DFT results

1. full-Heusler SnPd2Mn: optPBE-vdW unit cell volume 267.5 Å³, number of atoms in the cell 16
2. Mn3Mg2O8 (P6_3mc): r2SCAN+U unit cell volume 264.9 Å³, number of atoms in the cell 26, volume per atom 10.19 Å³
3. Ge3SiO8 (C2/m): r²SCAN unit cell volume 213.8 Å³, number of atoms in the cell 24, volume per atom 8.910 Å³
4. Al3AsSb2 (P3m1): PET-MAD-S 1.6+D3(BJ) (machine-learned potential) unit cell volume 161.2 Å³, number of formula units Z 1